| compound | space group | system | functional | phonon frequency at 50% of cumulative κ_lat (grain size 100 nm) [cm⁻¹] | phonon frequency at 90% of cumulative κ_lat (grain size 100 nm) [cm⁻¹] |
|---|---|---|---|---|---|
| CoSF | P2/m | at 600 K | r²SCAN | 106 | 223 |
| AuBaFS | Cmme | absolute temperature 300 K | r²SCAN | 45 | 196 |
| Cd₂STe | I4̄2d | absolute temperature 300 K | r2SCAN+rVV10 | 33 | 92 |
| Cu2CoSnS4 | I-42m | at 300 K | r²SCAN | 55 | 102 |
| Ba₂CoO₆Te | Fm3̄m | absolute temperature 600 K | r2SCAN+U | 81 | 417 |
| Ba₄In₂Se₅Te₂ | P4/mbm | absolute temperature 600 K | r2SCAN+rVV10 | 31 | 75 |
| KP₂S₇V | C2 | absolute temperature 300 K | r²SCAN | 63 | 264 |
| CaF₈LiU | I4̄ | absolute temperature 300 K | r2SCAN+U | 34 | 182 |